Calculated properties

* tetragonal TaVNi₁₂In₂ [I4/mmm]: r2SCAN meta-GGA unit cell volume 384.8 Å³, number of formula units Z 2
* tetragonal CaPtAu₂ [P4/mmm]: MACE-MPA-0 (machine-learned potential) unit cell volume 75.30 Å³, number of atoms in the cell 4, volume per atom 18.83 Å³
* cubic SrCl₂: MACE-MPA-0+D3(BJ) (machine-learned potential) unit cell volume 336.6 Å³, number of formula units Z 4
* trigonal LaYCN₂O₂ [P3m1]: SevenNet-l3i5 (machine-learned potential) unit cell volume (7 atoms) 108.7 Å³
* tetragonal Pd₂HgCu₃ [P4/mmm]: r2SCAN meta-GGA unit cell volume 84.74 Å³, number of formula units Z 1, volume per atom 14.12 Å³
* rhombohedral KPO₂NH [R-3]: r2SCAN meta-GGA unit cell volume (hexagonal axes) 1408 Å³, number of formula units Z 18
* orthorhombic Tl₂Cu₂SnS₄ [Ibam]: r2SCAN+D3 unit cell volume 807.1 Å³, number of formula units Z 4
* monoclinic InAlP₂ [Cm]: PET-OMat-S (machine-learned potential) unit cell volume 188.0 Å³, number of formula units Z 2, volume per atom 23.50 Å³
* orthorhombic K₂CuNbSe₄ [Fddd]: r2SCAN+rVV10 unit cell volume 1818 Å³, number of formula units Z 8
* hexagonal ordered Ba₀.₅Sr₀.₅As [P-62m]: r2SCAN meta-GGA unit cell volume (12 atoms) 404.2 Å³
* In4AuSb5 [Cm]: DFT-LDA unit cell volume (Z = 2) 656.4 Å³
* SrFe8In4V2O24 [P-3m1]: r2SCAN+U unit cell volume (Z = 1) 478.5 Å³
* InP: PW91 unit cell volume (Z = 4) 214.3 Å³
* CdMg3S4 [Pmm2]: HSE12 unit cell volume 185.7 Å³, number of formula units Z 1
* monoclinic FePtAu₄ [C2/m]: DFT (PBEsol) unit cell volume 190.8 Å³, number of formula units Z 2
* monoclinic InAlCl₆ [C2]: vdW-DF2 unit cell volume 415.6 Å³, number of formula units Z 2, volume per atom 25.97 Å³